Computed values

r2SCAN+rVV10 predicts that Y₆BiAs₅ [C2/m] has an E_hull of 28 meV/atom, a cohesion energy of 5.35 eV/atom, a total density of states (TDOS) at EF of 0.10 per eV per atom, a band-structure Sommerfeld coefficient γ_band of 2.8 mJ/(mol K²), a crystal density of 6.06 g/cm^3 and a ΔEf with SOC of -1.687 eV/atom.